r²SCAN predicts that orthorhombic CSi4 (Imm2) has a density ρ of 2.655 g/cm^3, an average distance from each atom to its closest neighbor of 2.051 Å, a unit-cell edge length a of 3.500 Å, a lattice constant b of 17.63 Å, a lattice parameter c of 5.043 Å and a C-site bond length averaged over the 4 nearest neighbours of 1.972 Å.

GGA-PBEsol predicts that tetragonal Ni4CuCo3 (P4/mmm) has a density ρ of 9.406 g/cm^3, an average distance from each atom to its closest neighbor of 2.431 Å, a unit-cell edge length a of 2.443 Å, a lattice parameter c of 14.05 Å and an average Ni-site bond length (first coordination sphere) of 2.502 Å.

r²SCAN predicts that tetragonal Zn2Mg4GeO8 (I4/mmm) has a density ρ of 4.757 g/cm^3, an average distance from each atom to its closest neighbor of 2.013 Å, a unit-cell edge length a of 5.963 Å, a lattice parameter c of 8.415 Å, an average distance from Mg to its 6 nearest neighbors of 2.113 Å and an average distance from Zn to its 6 nearest neighbors of 2.113 Å.

r²SCAN gives h-MgO (P63/mmc) (spin-paired calculation) a density ρ of 3.04 g/cm^3 and an energy of cohesion of 5.19 eV per atom. In the lab, MgO (Fm-3m) shows a density of 3.58 g/cm³ (Irtran 5). In the lab, MgO (rocksalt (B1), Fm-3m) shows a cohesive energy of 5.165 eV per atom.

r²SCAN gives orthorhombic Na3Ga2P2O8F3 (Cmcm) a density ρ of 3.58 g/cm^3, an E_compound − E_competing phases of -13 meV atom⁻¹ and an energy of cohesion of 4.84 eV per atom.

rev-vdW-DF2 predicts that monoclinic Li3P11 (Cm) has a density ρ of 2.11 g/cm^3 and an E_compound − E_competing phases of -3 meV atom⁻¹.

r2SCAN+U gives tetragonal TiCu6O8 (I422) a density ρ of 4.96 g/cm^3 and an E_compound − E_competing phases of 106 meV atom⁻¹.

r²SCAN gives trigonal Ti2Fe3Si (P-3m1) a density ρ of 6.867 g/cm^3, an average distance from each atom to its closest neighbor of 2.446 Å, a unit-cell edge length a of 4.038 Å, a lattice parameter c of 4.990 Å, an average distance from Si to its 8 nearest neighbors of 2.481 Å and an average distance from Ti to its 8 nearest neighbors of 2.480 Å.

r2SCAN+rVV10 gives hafnium tellurium oxide glass (Te/(Hf+Te) = 0.35) (remark: a learned potential made the glass) a density ρ of 7.671 g/cm^3, an elastic modulus of 96.6 GPa, an average coordination number of the cations of 5.67, a mean bond length of 2.077 Å and an energy of formation of -2.80 eV per atom.

r2SCAN+rVV10 predicts that monoclinic Ba3P2Se8 (P21/c) has a density ρ of 4.83 g/cm^3, an E_compound − E_competing phases of 7 meV atom⁻¹ and an energy of cohesion of 4.03 eV per atom.

r2SCAN+rVV10 predicts that Bi2MoO6 (P21) has a density ρ of 7.59 g/cm^3, an E_compound − E_competing phases of 47 meV atom⁻¹ and an energy of cohesion of 4.86 eV per atom. Measurements on Bi2MoO6 (γ, koechlinite, Pca21) find a density of 8.25 g/cm³ (X-ray density).

r2SCAN+rVV10 gives Ge–Sb–Se glass (29 at.% Ge, 14 at.% Sb and 57 at.% Se) (remark: a learned potential made the glass) a density ρ of 4.81 g/cm^3.

r²SCAN gives tetragonal Pd3Co (P4/mmm) a density ρ of 11.2 g/cm^3.

r2SCAN+rVV10 predicts that amorphous Ta54Mg37Hf9 oxide (remark: a learned potential made the glass) has a density ρ of 7.000 g/cm^3, an elastic modulus of 109.288 GPa, an average coordination number of the cations of 5.585, a mean bond length of 2.010 Å and an energy of formation of -3.099 eV per atom.

r2SCAN+U gives Ba2MnTiO6 (Fm-3m) a density ρ of 6.38 g/cm^3 and an E_compound − E_competing phases of 64 meV atom⁻¹.

r²SCAN predicts that monoclinic Bi6Mg5CaBa3 (Cm) has a density ρ of 5.79 g/cm^3, an E_compound − E_competing phases of 65 meV atom⁻¹ and an energy of cohesion of 2.83 eV per atom.